DFT results

La2Co4Ge3As (P4mm) | r2SCAN meta-GGA | saturation magnetization: 0.24 T | spin polarization at the Fermi level: 5 %
Hf4TiS5Se5 (P3m1), +2% biaxial strain in the (0001) plane, other dimensions held | optB88-vdW | computed bandgap: 0.20 eV
Co3InN (Pm-3m) | HSE06 hybrid DFT | cell volume per atom: 11.1 Å3/atom
(110)-oriented K2AgBi surface (Cmcm), outermost layer K, subsurface Bi, from the bulk band edges | HSE06 hybrid DFT | surface electron affinity χ: 1.59 eV
AgAlFBr3 (P1) | PET-MAD-S 1.6 (machine-learned potential) | formation enthalpy: -1.57 eV per atom
Y2MgGa (P4/mmm) | r2SCAN meta-GGA | stiffness coefficient c11: 84.2 GPa | stiffness coefficient c12: 43.9 GPa | stiffness coefficient c13: 44.6 GPa | stiffness coefficient c33: 67.8 GPa | stiffness coefficient c44: 55.1 GPa | stiffness coefficient c66: 48.6 GPa
Hf(0001) on ZnGa2O4(001) (spinel structure) | r²SCAN+rVV10 with HSE06 band edges (remark: the interface didn't stay intact) | Schottky barrier height for electrons: 0.25 eV
LaFeWO6 (Pc) | r²SCAN+U | hole effective mass along a: 3.4 m₀ | m*h,b: 4.7 m₀ | hole effective mass perpendicular to the ab plane: 9.0 m₀
ordered Hf0.75Zr0.125Ti0.125 (P-6m2) | r2SCAN meta-GGA | net magnetization: 0.00 Bohr magnetons per atom
La14YSn (P4/mmm) | r2SCAN meta-GGA | Sn 5s orbital occupancy per atom: 1.4 | centre of gravity of the occupied Sn 5s states with respect to the Fermi energy: -7.03 eV | Sn 5p orbital occupancy per atom: 2.8 | centre of gravity of the occupied Sn 5p states with respect to the Fermi energy: -1.83 eV
AmVSiO5 (P-1) | r²SCAN+U | electric field gradient Vzz at Si: 0.79 ×10²¹ V/m² | quadrupole asymmetry parameter for silicon: 0.54
LiLa3B2O8 (P-3m1) | r2SCAN meta-GGA | O 2p orbital occupancy per atom: 4.8 | O 2p-band center vs. VBM (occupied states): -2.05 eV
CsY3Ge5 (Cmcm) | GGA-PBEsol | formation enthalpy: -0.63 eV per atom
MgAl2S4 (R-3m) | r²SCAN+rVV10 | highest phonon frequency ω_max: 597 cm⁻¹ | arithmetic mean of the phonon frequencies: 275 cm⁻¹ | Debye temperature θD from the average phonon frequency: 527 K | largest gap in the vibrational density of states (VDOS): 44 cm⁻¹ | phonon zero-point energy EZP: 51.1 meV/atom | gravimetric heat capacity at constant volume (298 K): 0.718 J/(g K)
AuF3 (P6_122) | r²SCAN+rVV10 and r²SCAN | band center of the strongest IR absorption: 602 cm⁻¹ | band strength A of the most intense IR absorption: 225 km/mol | total IR intensity: 550 km/mol | highest infrared-active longitudinal optical mode frequency: 643 cm⁻¹
MgCdZn4O6 (P3m1) | GGA-PBEsol | wavenumber of the lowest-lying optical phonon at the Brillouin zone centre (negative if imaginary): 36.16 cm⁻¹ | isotropic average of the lattice thermal conductivity tensor at 300 K: 13.09 W/mK | lattice thermal conductivity perpendicular to the c axis at 300 K: 17.05 W/mK | κl,avg (300 K, no isotope scattering): 13.96 W/mK
P63/mmc Al5C3N(0001) on F-43m GaN(111)A | r²SCAN+rVV10 | W_sep: 2.55 J m-2 | shortest interatomic distance across the interface: 2.04 Å | interface dipole potential: -0.264 eV
TiTaMnCo (P4mm) | r2SCAN meta-GGA | reflectivity (450 nm): 58 % | reflectivity (550 nm): 54 % | reflectivity (633 nm): 54 % | reflectivity (650 nm): 54 %
YbMg2Cu9 (P63/mmc) | r2SCAN meta-GGA | ε1 at 633 nm: -15 | Im(ε) at 633 nm: 8.6
C4H3CuI2N2 (P2_12_12_1) | r²SCAN+rVV10 shifted to the HSE06 gap | computed energy difference ΔE (absorption onset minus band gap): 0.39 eV | direct absorption onset at α = 10 μm⁻¹: 3.43 eV | 589 nm absorption coefficient due to k-conserving transitions: 0.00 per μm | ideal solar cell efficiency for a 0.5 μm thick absorber with direct absorption only: 10.2 %
CSi7 (Pmm2) | PET-OMat-S (machine-learned potential) | cell volume per atom: 17.5 Å3/atom
Li2Cu5Si4O14 (P-1) | r²SCAN+U | AFM ordering temperature (TN): 20 K | mean-field transition temperature TMF: 38 K | Weiss temperature θW: -15 K | width of the magnon spectrum: 25 meV | maximum spin-wave velocity: 5.6 km/s | slowest magnon speed: 1.3 km/s
VMo4Al (C2/m) | r2SCAN meta-GGA | ε″ (interband, 3 eV): 24 | ε″ (interband, 5 eV): 14
TiWS2Te2 (P-6m2) | PBEsol+DMFT | largest lasting magnetic moment of any d shell in the paramagnetic regime: 0.168 μ_B | max. instantaneous d moment: 1.449 μ_B | quasiparticle mass enhancement: 1.098